crystal, symmetry, system, theory, remark, result
AgIn5Te8, C2, -, r²SCAN+rVV10, -, electron mass (at 2° from the normal to the ab plane) 0.13 m_e; electron mass (at 2° from a) 0.15 m_e; electron mass (along b) 0.18 m_e
potassium hexabromoniobate(IV) (K2NbBr6), No. 139, -, r²SCAN+rVV10, -, electron density of states mass 3.0 m_e; effective density of conduction states at 300 K 1.3e+20 per cm³; distance to the next conduction band of its spin 0.00 eV; distance to the conduction bottom of the other spin 0.46 eV; hole mass 2.0 m_e; hole density of states mass 3.1 m_e
AgZnScCl6, P-31c, -, r2SCAN meta-GGA, -, volume 23.2 Å³/atom
VNbAu2S4, No. 187, -, r2SCAN meta-GGA, -, field gradient Vzz (Nb) -5.80 ×10²¹ V/m²; field gradient's asymmetry (Nb) 0.07; quadrupole coupling size (Nb) 44.9 MHz; highest NQR line (Nb) 7.48 MHz; field gradient Vzz (V) -3.94 ×10²¹ V/m²; field gradient's asymmetry (V) 0.88
B2CS, I-42d, S on B's site, r²SCAN with HSE06 band edges, -, zero phonon line (electron capture at charge +1) 1.26 eV; relaxation energy (electron capture at charge +1) 0.51 eV; mean phonon energy (electron capture at charge +1) 61 meV; classical barrier to nonradiative capture (electron capture at charge +1) 0.28 eV; emission peak if radiative (electron capture at charge +1) 0.75 eV; emission width at 300 K (electron capture at charge +1) 0.45 eV
Ga3ZnCo4, No. 123, "(110) surface, 4.0 Å film", DFT (PBEsol), -, work function 4.60 eV
manganese arsenide (MnAs), No. 194, -, r2SCAN meta-GGA, -, shear modulus 42 GPa; Young's modulus 107 GPa
Ba2CaGa2, R-3m, -, r2SCAN meta-GGA, -, shear modulus 10.5 GPa; Young's modulus 27.2 GPa; Poisson ratio 0.30; density 4.41 g/cm³; hydrostatic bulk modulus 22.1 GPa; universal anisotropy index 3.8
NbTaCaO6, No. 163, electrons as charge carriers, r²SCAN + spin-orbit coupling, "The electrons are so heavy that they may hop rather than move in bands, which the calculation assumes", Seebeck coefficient at 600 K (doping 1e+18 per cm³) -842 μV/K; Seebeck coefficient at 600 K (doping 1e+19 per cm³) -644 μV/K; Seebeck coefficient at 600 K (doping 1e+20 per cm³) -446 μV/K; Seebeck coefficient at 600 K (doping 1e+21 per cm³) -252 μV/K
wurtzite aluminum nitride, -, point defect Ru_Al, r²SCAN with HSE06 band edges, -, unpaired electrons (charge -3) 2
GaCuLaSrO5, No. 8, -, r2SCAN meta-GGA, -, mean spins with what they induce (Cu) 0.63 μB
Sn3Si5, R3m, at 4 GPa, MACE-MPA-0 (machine-learned potential), -, lowest optical phonon at the zone centre (negative if imaginary) 47.24 cm⁻¹
ZnTi2O10P2, No. 43, -, r2SCAN meta-GGA, -, mean phonon frequency (Zn) 156 cm-1; mean phonon frequency (Ti) 348 cm-1; mean phonon frequency (P) 635 cm-1; mean phonon frequency (O) 489 cm-1
LaFeTeO6, P-31c, neutral O vacancy, r²SCAN+U, -, change of the net moment by a vacancy 0.00 μB
NiAs-type AlAs, P63/mmc, "(0001) surface, ending in half a plane of As over Al", r2SCAN meta-GGA, -, outer atoms move out from slab middle (As) 0.11 Å
RbPaS3, Pm-3m, "Ni on Pa's site, in the growth that favours it most", r²SCAN+rVV10 with HSE06 band edges, -, formation energy with Fermi level at valence band top (charge +1) 3.18 eV; formation energy with Fermi level at valence band top (charge 0) 3.14 eV; formation energy with Fermi level at valence band top (charge -2) 4.50 eV; formation energy with Fermi level at valence band top (charge -3) 4.67 eV
manganese carbodiimide (MnCN2), No. 166, -, PBEsol+DMFT, -, largest lasting moment of a d shell in the paramagnet 4.765 μB; largest instantaneous moment of a d shell 4.790 μB
amorphous SiO1.286N0.476, -, -, r²SCAN+rVV10, a learned potential made the glass; this method failed its lab check; its conductivities tend to be low, Allen-Feldman thermal conductivity at 300 K 1.03 W/(m K); thermal diffusivity at 300 K 0.569 mm²/s
CaCu2Ge2, P4/nmm, -, r2SCAN meta-GGA, -, reflectance (450 nm) 30 %; reflectance (550 nm) 57 %; reflectance (633 nm) 71 %; reflectance (650 nm) 72 %
BiNaRbCs, No. 164, -, r²SCAN+rVV10, -, "electrons per atom (filled shells, Cs 5p) 6.0; band centre from the valence band top (filled shells, Cs 5p) -9.76 eV; electrons per atom (filled shells, Rb 4p) 6.0; band centre from the valence band top (filled shells, Rb 4p) -12.15 eV; electrons per atom (filled shells, Bi 6s) 1.8; band centre from the valence band top (filled shells, Bi 6s) -8.99 eV"
InNiNb, No. 216, -, r²SCAN shifted to the HSE06 gap, -, direct absorption at 589 nm 100 per μm; efficiency of an ideal solar cell 0.5 μm thick by direct absorption 0.2 %
SnIn2S, No. 122, +1.5% biaxial strain in the (001) plane, DFT (PBEsol), -, volume 30.9 Å³/atom
Ag2CaGe2, No. 139, +1% uniaxial strain along [110], PET-MAD-S 1.6 (machine-learned potential), -, lowest optical phonon at the zone centre (negative if imaginary) 58.76 cm⁻¹
CaFeSnP3O12, No. 161, -, r²SCAN+U, -, electron density of states mass 32 m_e; effective density of conduction states at 300 K 4.5e+21 per cm³; distance to the next conduction band of its spin 0.02 eV; hole mass 2.3 m_e; hole density of states mass 2.6 m_e; effective density of valence states at 300 K 1.1e+20 per cm³